Rb2TiTeO6 in R3 / r²SCAN / formation energy: -2.08 eV per atom
Ra2SbCl in R-3m / r2SCAN+rVV10 / formation energy: -1.81 eV per atom
ZrNi2Cu in I-4m2 / r2SCAN+rVV10 / formation energy: -0.30 eV per atom
C2O5F2 in P41212 / r2SCAN+rVV10 / formation energy: -0.99 eV per atom
Hf5Ge3B in P63/mcm, no spin / r²SCAN / formation energy: -0.80 eV per atom
Pr2S2Te in I4/mmm / MACE-MPA-0 (machine-learned potential) / formation energy: -1.65 eV per atom
MnNi2Bi in Pmmn / r2SCAN+rVV10 / formation energy: -0.11 eV per atom
RuRhInSb4 in Cc / r2SCAN+rVV10 / formation energy: -0.31 eV per atom
Mg3GePo4 in Pm-3m / r²SCAN / formation energy: -0.49 eV per atom
RhPbS in P21/c / GGA-PBEsol / formation energy: -0.43 eV per atom
YNiSb in P63/mmc / r²SCAN / formation energy: -0.90 eV per atom
W2STe3 in P-3m1 / rVV10 / formation energy: -0.15 eV per atom
Y2CdS4 in I-4m2 / r²SCAN / formation energy: -1.90 eV per atom
gamma-cobalt(II) metavanadate in P-1 / HSE / formation energy: -2.20 eV per atom
CaAlBO4 in P21 / r²SCAN / formation energy: -3.10 eV per atom
Mo2MnB2 in P4/mbm / r²SCAN / formation energy: -0.50 eV per atom